First-principles data

Q: What does rev-vdW-DF2 give for (CH3Cl)2(Cl2) (No. 2)?
A: The conventional cell volume is 176.6 Å³ and the number of formula units Z is 1.

Q: What does r2SCAN+D4 give for Ga3AlTeSe3 (No. 156)?
A: The unit-cell volume is 210.0 Å³ and the number of atoms in the cell is 8.

Q: What does DFT (r2SCAN) give for Y3MgCo4 (No. 25)?
A: The unit cell volume (Z = 1) is 157.4 Å³.

Q: What does DFT (r2SCAN) give for GdGeBO5 (P21/c)?
A: The cell volume V is 367.4 Å³ and the number of formula units Z is 4.